Compound	Space group	Case	Method	Remark	Result
CuBiSeTe	-	neutral Se antisite on the Cu site in a sheet, 32-atom cell	PBEsol	doubtful: the moment doesn't fit the electron count, so bands are partly filled on this k-mesh	net spin moment of the cell 0.776 μB; largest spin moment on one atom 0.091 μB
monoclinic MgP2O6 (magnesium metaphosphate)	C2/m, monoclinic	-	HISS+SOC	-	volume 11.2 Å³/atom
hexagonal KBeP	P-6m2, hexagonal	-	vdW-DF2	-	lowest optical phonon at the zone centre (negative if imaginary) 124.0 cm⁻¹
AuInGeS4	I-4	-	PBEsol	-	computed band gap 0.91 eV
tetragonal CaMnCuGe2	I-4m2, tetragonal	-	r2SCAN	-	resistivity times mean free path along worst axis 127 ×10⁻¹⁶ Ω m²
trigonal Ge2SnS3Se3	P3m1, trigonal	-	rVV10	-	formation energy -0.24 eV/atom
BaY(BO3)2	C2/c	-	r2SCAN	-	mean Bader charge (Ba) 1.66 e; mean Bader charge (Y) 2.34 e; mean Bader charge (B) 2.41 e; mean Bader charge (O) -1.47 e
K2SnCl6	P21/c	-	r2SCAN+rVV10	-	elastic constant (C44) 10.4 GPa; elastic constant (C55) 10.5 GPa; elastic constant (C66) 5.0 GPa; elastic constant (C15) 0.8 GPa; elastic constant (C25) -0.1 GPa; elastic constant (C35) -1.5 GPa
Hg4SeTe3	I-42m	on the lattice of Cd4SeTe3	HSE06	-	computed band gap 0.00 eV
CaSnO3	Cmcm	-	TPSS	-	electron effective mass 0.32 m_e
cubic Fe3Sn7	Im-3m, cubic	-	r2SCAN	-	magnetic moment 0.00 μB/atom
orthorhombic MgMn2V2O8	Amm2, orthorhombic	-	r2SCAN+U	-	formation energy -2.39 eV/atom
AuGeSe3	C2/m	-	r2SCAN+rVV10	-	reflectance (450 nm) 33 %; reflectance (550 nm) 36 %; reflectance (633 nm) 37 %; reflectance (650 nm) 38 %
orthorhombic silver sulfate	Fddd, orthorhombic	-	the study of doping limits (r2SCAN, against HSE06's band edges)	-	n-type doping limit below the conduction-band bottom 1.55 eV
tetragonal Mg30CoAlO32	P4/mmm, tetragonal	-	r2SCAN+U	-	energy above hull 32 meV/atom; density 3.71 g/cm³
hexagonal Ta4H3Se2S6 (10-12)	P-6m2, hexagonal	-	r2SCAN	may be polar	surface energy 1.10 J/m2
cubic Ca2Pt2O7	Fd-3m, cubic	-	r2SCAN	-	nearest neighbours (Pt–O) 1.98 Å; nearest neighbours (Ca–O) 2.21 Å
monoclinic RbYCo2Cl8	C2/m, monoclinic	-	r2SCAN+U+rVV10	-	computed least direct gap 3.27 eV
tetragonal HfPd	P4/nmm, tetragonal	-	HSE06	-	volume 18.3 Å³/atom
trigonal TlMgInCl6	P312, trigonal	-	r2SCAN+SOC	-	formation energy -1.60 eV/atom
Ba2Si3O8	P21	-	r2SCAN	-	vibrational free energy (50 K) 84 meV/atom; vibrational free energy (100 K) 82 meV/atom; vibrational free energy (200 K) 71 meV/atom; vibrational free energy (298 K) 54 meV/atom; vibrational free energy (600 K) -31 meV/atom; vibrational free energy (1000 K) -195 meV/atom
tetragonal CeMn2Si2	I4/mmm, tetragonal	-	r2SCAN	-	depth of absorption at 30.4 nm by TDDFT 38.3 nm; depth of absorption at 58.4 nm by TDDFT 19.6 nm; reflectance at 30.4 nm by TDDFT 0.52 %; reflectance at 58.4 nm by TDDFT 3.7 %
EuFe2Cl8	P2/c	-	r2SCAN+U+rVV10	-	electron mass within layers 7.2 m_e; electron density of states mass 8.6 m_e; effective density of conduction states at 300 K 6.3e+20 per cm³; distance to the next conduction band of its spin 0.00 eV; hole density of states mass 19 m_e; effective density of valence states at 300 K 2e+21 per cm³
tetragonal ScZrInGa	P4mm, tetragonal	-	r2SCAN	-	interband ε2 (3 eV) 16; interband ε2 (5 eV) 11